First-principles data

a dielectric-dependent hybrid+SOC run on PbZr0.5Ti0.5O3/KTa0.5Sb0.5O3 on YLuO3(001) (remark: this method failed a lab check: barrier for electrons) finished: band offset CBM(KTa0.5Sb0.5O3) − CBM(PbZr0.5Ti0.5O3) = 0.0438 eV
HSE06+SOC run on AlxGa1−xSb (x = 0.0625)/Al0.6875Ga0.3125As0.1875Sb0.8125, (001) orientation, at the in-plane lattice constant of GaSb finished: band offset CBM(Al0.6875Ga0.3125As0.1875Sb0.8125) − CBM(Al0.0625Ga0.9375Sb) = 0.343 eV, band offset VBM(Al0.0625Ga0.9375Sb) − VBM(Al0.6875Ga0.3125As0.1875Sb0.8125) = 0.354 eV, theoretical band gap of Al0.0625Ga0.9375Sb = 0.640 eV, theoretical band gap of Al0.6875Ga0.3125As0.1875Sb0.8125 = 1.337 eV